DFT results

r2SCAN predicts that Ba<sub>2</sub>Gd<sub>2</sub>Si<sub>4</sub>O<sub>13</sub> (C2/c) (at T = 600 K) has a frequency ω at which the normalized cumulative κ<sub>L</sub> of 100 nm grains reaches 50% of 55 cm⁻¹ and a frequency ω at which the normalized cumulative κ<sub>L</sub> of 100 nm grains reaches 90% of 407 cm⁻¹. HSE06 predicts that TlBaBr<sub>3</sub> (Cmcm) has a computed smallest direct gap of 4.66 eV, a computed SOC-corrected band gap of 4.18 eV and a computed E<sub>g</sub>^dir (with SOC) of 4.42 eV. r2SCAN gives CaRu2P2 (I4/mmm) a Fermi-level DOS projected onto Ca 3d orbitals (per eV per Ca atom) of 0.15, a Fermi-level DOS projected onto Ru 4d orbitals (per eV per Ru atom) of 0.30 and a Fermi-level DOS projected onto P 3p orbitals (per eV per P atom) of 0.13. r2SCAN gives δ-Y<sub>2</sub>S<sub>3</sub> (at T = 600 K) a frequency ω at which the normalized cumulative κ<sub>L</sub> of 100 nm grains reaches 50% of 56 cm⁻¹ and a frequency ω at which the normalized cumulative κ<sub>L</sub> of 100 nm grains reaches 90% of 136 cm⁻¹. HSE06 gives KNaHfBr<sub>6</sub> (P-31c) a computed smallest direct gap of 4.67 eV, a computed SOC-corrected band gap of 4.49 eV and a computed E<sub>g</sub>^dir (with SOC) of 4.49 eV. r2SCAN gives CaAgInF<sub>6</sub> (P4<sub>2</sub>nm) a zz component of the In electric-field-gradient tensor in its principal axis system of 3.76 ×10²¹ V/m², an electric field gradient asymmetry η at the indium nucleus of 0.49, a magnitude of C<sub>Q</sub>(In) of 70.2 MHz and a max. NQR freq. (In) of 11.5 MHz. HSE06 predicts that C<sub>24</sub>H<sub>28</sub>B<sub>2</sub>CaN<sub>16</sub>O<sub>2</sub> (P-1) has a computed E<sub>gap</sub> of 5.47 eV. r²SCAN+rVV10 predicts that AuBi2Te (R-3m) has a (ρλ)_max (worst transport axis) of 9.70 ×10⁻¹⁶ Ω m². HSE06 gives C<sub>15</sub>H<sub>15</sub>FN<sub>4</sub>O<sub>4</sub> (P-1) a computed smallest direct gap of 4.11 eV and a computed SOC-corrected band gap of 4.07 eV. r²SCAN+rVV10 shifted to the HSE06 gap gives CsPuSnI<sub>6</sub> (P312) a refractive index at 589 nm (E ⊥ c) of 2.09 and a n (E ∥ c, λ = 589 nm) of 2.02. r2SCAN gives the YGa<sub>2</sub>/O-terminated diamond(001) interface a γ<sub>int</sub> of -3.94 J/m². r2SCAN gives Hf<sub>3</sub>CoBi (P2<sub>1</sub>/m) a zz component of the Co electric-field-gradient tensor in its principal axis system of 3.80 ×10²¹ V/m², an electric field gradient asymmetry η at the cobalt nucleus of 0.44, a magnitude of C<sub>Q</sub>(Co) of 38.6 MHz, a max. NQR freq. (Co) of 8.11 MHz, a zz component of the Bi electric-field-gradient tensor in its principal axis system of 15.7 ×10²¹ V/m² and an electric field gradient asymmetry η at the bismuth nucleus of 0.12.